Computed values

Crystal & Symmetry & Functional & Wavenumber of the lowest-lying optical phonon at the Brillouin zone centre (negative if imaginary) [cm^-1] \\
\hline
HfPd5 & Cmmm & HSE06 & 105.2 \\